KPbGeBr5 in C2/c was studied in r2SCAN+rVV10, where its unit cell volume equals 1132 Å³ and its number of atoms in the cell equals 32.

Within DFT-PBEsol, Zn2CoNi in C2/m is found to have a unit cell volume (Z = 2) of 92.84 Å³ and a volume per atom of 11.61 Å³.